DFT results

Y4ZrIn5 (space group P4/mmm) by r²SCAN → energy above hull (E$_{hull}$) 30 meV atom⁻¹, cohesive energy of the solid 3.97 eV/atom, DOS at the Fermi level 0.61 per eV per atom, bare linear specific-heat coefficient γ$_{b}$ 14.3 mJ/(mol K²), volumetric mass density 6.70 g/cm3
Zr$_{5}$Zn (space group C2/m) by r²SCAN → energy above hull (E$_{hull}$) 72 meV atom⁻¹, cohesive energy of the solid 5.02 eV/atom, DOS at the Fermi level 1.02 per eV per atom, bare linear specific-heat coefficient γ$_{b}$ 14.46 mJ/(mol K²), volumetric mass density 6.73 g/cm3